According to r²SCAN, HfZrNi2Pd2In2 (space group P-4m2) has an EFG tensor eigenvalue V_zz for Pd of -0.25 ×10²¹ V/m², an asymmetry parameter of the electric field gradient at Pd of 0.78, a Pd NQCC (absolute value) of 3.96 MHz and a maximum palladium nuclear quadrupole resonance (NQR) frequency of 1.09 MHz.
According to r²SCAN, Zr2PdBe2 (space group P4/mbm) has an EFG tensor eigenvalue V_zz for Zr of -8.96 ×10²¹ V/m², an asymmetry parameter of the electric field gradient at Zr of 0.83, a Zr NQCC (absolute value) of 38.1 MHz, a maximum zirconium nuclear quadrupole resonance (NQR) frequency of 10.4 MHz, an EFG tensor eigenvalue V_zz for Pd of 13.9 ×10²¹ V/m² and an asymmetry parameter of the electric field gradient at Pd of 0.00.